Computed values

MACE-MPA-0+D3(BJ) (machine-learned potential) run on AsCl3 (R-3) finished: unit-cell volume (hexagonal axes, Z = 6) = 793.6 Å³
DFT (r2SCAN) run on rhombohedral Mn4H9 (R-3m) finished: conventional cell volume (hexagonal axes, 39 atoms) = 243.8 Å³
DFT-PBEsol run on rhombohedral FeLa2BiO6 (R-3) finished: cell volume V (hexagonal axes) = 428.7 Å³, number of formula units Z = 3
PET-MAD-S 1.6 (machine-learned potential) run on rhombohedral GePb3C4 (R3m) finished: conventional cell volume (hexagonal axes, Z = 3) = 411.8 Å³, volume per atom = 17.16 Å³
SevenNet-0 (machine-learned potential) run on 2H-CuAlO2 (P63/mmc) finished: unit-cell volume (8 atoms) = 81.82 Å³, volume per atom = 10.23 Å³
r2SCAN+U+rVV10 run on orthorhombic WOBr2 (Immm) finished: conventional cell volume (Z = 2) = 181.3 Å³
hybrid DFT (HSE06) run on tetragonal AgBiOSe (P4/nmm) finished: volume of the unit cell (8 atoms) = 151.6 Å³, volume per atom = 18.95 Å³
DFT-PBE run on tetragonal Hf2Zr2NbN5 (I4/mmm) finished: volume of the unit cell = 233.7 Å³, number of formula units Z = 2
DFT (r2SCAN) run on B2 TiOs (Pm-3m) finished: conventional cell volume (Z = 1) = 29.32 Å³
r2SCAN+rVV10 run on rhombohedral Rb4ScPa3Te8 (R-3m) finished: unit-cell volume (hexagonal axes) = 1741 Å³, number of atoms in the cell = 48
r2SCAN+rVV10 run on hexagonal Sr2C6P (P-6m2) finished: unit-cell volume = 138.3 Å³, number of atoms in the cell = 9, volume per atom = 15.37 Å³
SevenNet-0 (machine-learned potential) run on tetragonal ZnTa2Se6 (P4_2/mnm) finished: conventional cell volume = 435.3 Å³, number of atoms in the cell = 18, volume per atom = 24.18 Å³
DFT-PBEsol run on SiSn (P63/mmc) finished: volume of the conventional unit cell = 214.4 Å³, number of formula units Z = 4
r2SCAN+rVV10 run on trigonal K2Li(BF4)3 (P-3c1) finished: volume of the unit cell (Z = 2) = 478.8 Å³, volume per atom = 13.30 Å³
PET-OMat-S (machine-learned potential) run on Ti5Ga (P2/m) finished: conventional cell volume (Z = 1) = 100.5 Å³
DFT-PBEsol run on monoclinic BaO4 (C2/c) finished: volume of the unit cell = 274.3 Å³, number of formula units Z = 4
DFT (r2SCAN) run on Sc3ZnN (Pm-3m) finished: conventional cell volume = 84.43 Å³, number of formula units Z = 1
DFT (r2SCAN) run on orthorhombic MnPtCu (Pmmm) finished: unit cell volume (24 atoms) = 327.8 Å³
hybrid DFT (HSE06) run on rhombohedral Li24Nb7PO32 (R3m) finished: unit cell volume (hexagonal axes, Z = 3) = 1738 Å³
DFT (r2SCAN) run on orthorhombic Zr2IrNi (Amm2) finished: unit-cell volume = 140.9 Å³, number of atoms in the cell = 8, volume per atom = 17.61 Å³
DFT (r2SCAN) run on TaCoNi4 (F-43m) finished: conventional cell volume = 280.6 Å³, number of formula units Z = 4
optB86b-vdW run on Cd2SbTaAs4 (Pmm2) finished: unit cell volume (8 atoms) = 228.2 Å³
DFT-PBEsol run on tetragonal Ti3RhCo2 (P4/mmm) finished: cell volume = 79.61 Å³, number of atoms in the cell = 6
PBE+D3(BJ) run on NbWS2Se2 (P3m1) finished: volume of the conventional unit cell = 114.8 Å³, number of formula units Z = 1